Computed values

[DFT (r2SCAN)] In5ZnCa2 (I4/mmm): elastic modulus c11 = 87.0 GPa, elastic modulus c12 = 20.4 GPa, elastic modulus c13 = 27.0 GPa, elastic modulus c33 = 75.6 GPa, elastic modulus c44 = 32.4 GPa, elastic modulus c66 = 25.3 GPa
[DFT (r2SCAN)] Ca3Al2Ge2 (Immm): elastic modulus c11 = 133 GPa, elastic modulus c12 = 18.4 GPa, elastic modulus c13 = 26.1 GPa, elastic modulus c22 = 81.4 GPa, elastic modulus c23 = 23.9 GPa, elastic modulus c33 = 117 GPa
[DFT (r2SCAN)] CuMg4Al9Si9O36 (P2): elastic modulus c44 = 43.4 GPa, elastic modulus c55 = 62.9 GPa, elastic modulus c66 = 51.7 GPa, elastic modulus c15 = 1.0 GPa, elastic modulus c25 = -0.3 GPa, elastic modulus c35 = -7.5 GPa
[r²SCAN+rVV10] VCu2S4 (P-42m): elastic modulus c11 = 103 GPa, elastic modulus c12 = 13.9 GPa, elastic modulus c13 = 13.7 GPa, elastic modulus c33 = 25.6 GPa, elastic modulus c44 = 3.5 GPa, elastic modulus c66 = 21.0 GPa
[DFT (r2SCAN)] Ru2Ta2SbAs (Pm): elastic modulus c46 = 7.3 GPa
[DFT (r2SCAN)] Dy2(SO3)2(SO4)·2H2O (C2/c): elastic modulus c44 = 27.3 GPa, elastic modulus c55 = 24.3 GPa, elastic modulus c66 = 35.7 GPa, elastic modulus c15 = 3.0 GPa, elastic modulus c25 = 0.0 GPa, elastic modulus c35 = -28.7 GPa
[r²SCAN+rVV10] BaAs2Te2Se6 (P-1): elastic modulus c44 = 18.7 GPa, elastic modulus c55 = 8.3 GPa, elastic modulus c66 = 8.7 GPa, elastic modulus c14 = 3.6 GPa, elastic modulus c15 = -0.1 GPa, elastic modulus c16 = 2.5 GPa
[DFT (r2SCAN)] LaSbO4 (P2_1/c): elastic modulus c44 = 103 GPa, elastic modulus c55 = 51.2 GPa, elastic modulus c66 = 24.6 GPa, elastic modulus c15 = -4.1 GPa, elastic modulus c25 = 0.0 GPa, elastic modulus c35 = -9.6 GPa
[DFT (r2SCAN)] Bi6TiO16P2 (C2): elastic modulus c46 = -0.4 GPa
[DFT (r2SCAN)] SnInV4C2 (P-6m2): elastic modulus c11 = 281 GPa, elastic modulus c12 = 85.6 GPa, elastic modulus c13 = 86.3 GPa, elastic modulus c33 = 245 GPa, elastic modulus c44 = 97.1 GPa
[DFT (r2SCAN)] LaZrSbO6 (P312): elastic modulus c11 = 256 GPa, elastic modulus c12 = 129 GPa, elastic modulus c13 = 94.1 GPa, elastic modulus c33 = 150 GPa, elastic modulus c44 = 57.1 GPa, elastic modulus c15 = 19.0 GPa
[r²SCAN+rVV10] CaSn2Se3 (Immm): elastic modulus c44 = 18.2 GPa, elastic modulus c55 = 59.6 GPa, elastic modulus c66 = 18.3 GPa
[DFT (r2SCAN)] GeSi2P4 (P-42m): elastic modulus c11 = 127 GPa, elastic modulus c12 = 52.4 GPa, elastic modulus c13 = 42.8 GPa, elastic modulus c33 = 127 GPa, elastic modulus c44 = 65.7 GPa, elastic modulus c66 = 76.3 GPa
[r²SCAN+U] MgCoP2O7 (P-1): elastic modulus c11 = 148 GPa, elastic modulus c12 = 94.2 GPa, elastic modulus c13 = 80.8 GPa, elastic modulus c22 = 264 GPa, elastic modulus c23 = 69.0 GPa, elastic modulus c33 = 195 GPa
[DFT (r2SCAN)] Pb8ZnB6O18 (R-3): elastic modulus c11 = 75.7 GPa, elastic modulus c12 = 31.7 GPa, elastic modulus c13 = 37.8 GPa, elastic modulus c33 = 62.3 GPa, elastic modulus c44 = 8.9 GPa, elastic modulus c14 = 5.1 GPa
[r²SCAN+rVV10] Rb4Ca3Br10 (I4/mmm): elastic modulus c11 = 49.2 GPa, elastic modulus c12 = 6.4 GPa, elastic modulus c13 = 8.4 GPa, elastic modulus c33 = 41.8 GPa, elastic modulus c44 = 5.2 GPa, elastic modulus c66 = 7.1 GPa
[r²SCAN+rVV10 and r²SCAN] CdAlAsSe (R3m): elastic modulus c11 = 105 GPa, elastic modulus c12 = 43.0 GPa, elastic modulus c13 = 40.8 GPa, elastic modulus c33 = 127 GPa, elastic modulus c44 = 23.2 GPa, elastic modulus c14 = -8.9 GPa
[DFT (r2SCAN)] CrLaO4F (C2/m): elastic modulus c44 = 6.3 GPa, elastic modulus c55 = 23.0 GPa, elastic modulus c66 = -0.1 GPa, elastic modulus c15 = 8.4 GPa, elastic modulus c25 = -3.4 GPa, elastic modulus c35 = 2.2 GPa
[r²SCAN+U] NiZnTe3O8 (C2): elastic modulus c44 = 23.9 GPa, elastic modulus c55 = 42.5 GPa, elastic modulus c66 = 20.6 GPa, elastic modulus c15 = -1.3 GPa, elastic modulus c25 = 3.1 GPa, elastic modulus c35 = -2.4 GPa
[r²SCAN+U] MgFeF5 (C2/c): elastic modulus c46 = 34.2 GPa
[DFT (r2SCAN)] La4B4Cl5 (C2/m): elastic modulus c46 = -4.4 GPa
[DFT (r2SCAN)] MoW4V (C2/m): elastic modulus c44 = 121 GPa, elastic modulus c55 = 135 GPa, elastic modulus c66 = 121 GPa, elastic modulus c15 = 21.9 GPa, elastic modulus c25 = 0.3 GPa, elastic modulus c35 = -21.4 GPa
[DFT (r2SCAN)] M'-type TaTmO4: elastic modulus c11 = 347 GPa, elastic modulus c12 = 89.3 GPa, elastic modulus c13 = 130 GPa, elastic modulus c22 = 183 GPa, elastic modulus c23 = 95.8 GPa, elastic modulus c33 = 350 GPa
[DFT (r2SCAN)] Cr2ZnO7 (P2_1): elastic modulus c44 = 11.7 GPa, elastic modulus c55 = 13.4 GPa, elastic modulus c66 = 5.3 GPa, elastic modulus c15 = -7.3 GPa, elastic modulus c25 = -0.1 GPa, elastic modulus c35 = 0.0 GPa
[DFT (r2SCAN)] Ga2AuSr8 (C2/m): elastic modulus c44 = 15.5 GPa, elastic modulus c55 = 8.2 GPa, elastic modulus c66 = 17.9 GPa, elastic modulus c15 = -4.2 GPa, elastic modulus c25 = 0.2 GPa, elastic modulus c35 = -2.8 GPa
[r²SCAN+rVV10] C22H15Cl2O6P (P1): elastic modulus c24 = 1.3 GPa, elastic modulus c25 = -0.2 GPa, elastic modulus c26 = 2.5 GPa, elastic modulus c34 = 3.3 GPa, elastic modulus c35 = -3.8 GPa, elastic modulus c36 = 1.7 GPa
[r²SCAN+U] Sr2ScWO6 (R-3): elastic modulus c11 = 286 GPa, elastic modulus c12 = 138 GPa, elastic modulus c13 = 100 GPa, elastic modulus c33 = 256 GPa, elastic modulus c44 = 32.1 GPa, elastic modulus c14 = 25.6 GPa
[DFT (r2SCAN)] Rh2YP (Cmcm): elastic modulus c11 = 228 GPa, elastic modulus c12 = 108 GPa, elastic modulus c13 = 127 GPa, elastic modulus c22 = 284 GPa, elastic modulus c23 = 138 GPa, elastic modulus c33 = 245 GPa
[r²SCAN+U] MnCuAg2O4 (P2/m): elastic modulus c11 = 166 GPa, elastic modulus c12 = 68.8 GPa, elastic modulus c13 = 106 GPa, elastic modulus c22 = 272 GPa, elastic modulus c23 = 96.7 GPa, elastic modulus c33 = 389 GPa
[DFT (r2SCAN)] Y6P5 (C2/m): elastic modulus c46 = 14.6 GPa
[DFT (r2SCAN)] Ba5AgZn4 (P4/mmm): elastic modulus c11 = 40.8 GPa, elastic modulus c12 = 14.3 GPa, elastic modulus c13 = 14.2 GPa, elastic modulus c33 = 40.2 GPa, elastic modulus c44 = 15.6 GPa, elastic modulus c66 = 16.7 GPa
[DFT (r2SCAN)] Ag4Mg5Sc (P4/mmm): elastic modulus c11 = 83.2 GPa, elastic modulus c12 = 51.3 GPa, elastic modulus c13 = 59.1 GPa, elastic modulus c33 = 72.1 GPa, elastic modulus c44 = 52.9 GPa, elastic modulus c66 = 44.1 GPa